Computed values

Al4C2SSe [I-4, tetragonal] was studied in PET-OMat-S+D3(BJ) (machine-learned potential), where its unit cell volume equals 251.0 Å³ and its number of formula units Z equals 2. Within DFT-PBE, ScNiAs [F-43m] is found to have a unit cell volume of 198.8 Å³ and a number of atoms in the cell of 12. Within PBE+D3(BJ), Bi2InSbTe3Se3 [Cm, monoclinic] is found to have a unit cell volume (Z = 2) of 596.7 Å³. Within DFT-PBEsol, L21 CrFe2Al is found to have a unit cell volume of 175.2 Å³ and a number of atoms in the cell of 16. Within PET-OMat-S (machine-learned potential), Nb3V3Ru2 [R3m, rhombohedral] is found to have a unit cell volume (hexagonal axes, Z = 3) of 367.1 Å³. CaRuFeP2 [I-4m2, tetragonal] was studied in DFT (LDA), where its unit cell volume (Z = 2) equals 144.6 Å³. Within HSE06+D3, AgAlSi2P4 [Pmn21, orthorhombic] is found to have a unit cell volume of 302.7 Å³ and a number of formula units Z of 2. Within r²SCAN+rVV10, orthorhombic silicon disulfide is found to have a unit cell volume of 292.0 Å³ and a number of formula units Z of 4. Within DFT-r2SCAN, Hf4Ta4Mn3Ru5 [P-43m, cubic] is found to have a unit cell volume of 251.2 Å³, a number of formula units Z of 1 and a volume per atom of 15.70 Å³. CaMg2P2 [P-3m1, trigonal] was studied in DFT-r2SCAN, where its unit cell volume (Z = 1) equals 107.8 Å³. Ca2AgBiTe4 [P2/m, monoclinic] was studied in DFT-r2SCAN, where its unit cell volume equals 252.5 Å³ and its number of formula units Z equals 1. Within SevenNet-l3i5 (machine-learned potential), BeMg3S4 [Cm, monoclinic] is found to have a unit cell volume of 332.9 Å³ and a number of formula units Z of 2. CoIr2Ni5Si8 [Pm, monoclinic] was studied in DFT-PBEsol, where its unit cell volume equals 198.7 Å³, its number of formula units Z equals 1 and its volume per atom equals 12.42 Å³. Within PET-MAD-S 1.6 (machine-learned potential), KNaPH [P3m1, trigonal] is found to have a unit cell volume of 90.63 Å³ and a number of formula units Z of 1. GeFCl [P4/nmm, tetragonal] was studied in PET-OMat-S (machine-learned potential), where its unit cell volume equals 109.9 Å³, its number of atoms in the cell equals 6 and its volume per atom equals 18.32 Å³. Within GFN1-xTB (tight binding), Sn7Si5 [P3m1, trigonal] is found to have a unit cell volume of 338.0 Å³ and a number of atoms in the cell of 12.